{"compound": "Al2 Co1 Cu2 Ru1", "space_group": "#42", "method": "HSEsol", "net spin moment [Bohr magnetons per atom]": 0.5}
{"compound": "Ba1 O6 Ru1 Sn1", "space_group": "#163", "method": "DFT (r2SCAN)", "net spin moment [Bohr magnetons per atom]": 0.0}
{"compound": "Na3 Se6 Ti2 V1", "space_group": "#12", "method": "DFT (r2SCAN)", "net spin moment [Bohr magnetons per atom]": 0.3}
{"compound": "Ga2 Ni13", "space_group": "#2", "method": "DFT (r2SCAN)", "net spin moment [Bohr magnetons per atom]": 0.5}
{"compound": "Mg2NiTi5N8", "space_group": "C2/m", "method": "DFT (r2SCAN)", "net spin moment [Bohr magnetons per atom]": 0.0}
{"compound": "Al4 Co5 Cu1", "space_group": "#123", "method": "DFT-LDA", "net spin moment [Bohr magnetons per atom]": 0.1}
{"compound": "Co1 Fe2 S1 Se2", "space_group": "#59", "method": "DFT (r2SCAN)", "net spin moment [Bohr magnetons per atom]": 0.0}
{"compound": "B2 Co5 Cu1 Sc2", "space_group": "#127", "method": "DFT (r2SCAN)", "net spin moment [Bohr magnetons per atom]": 0.0}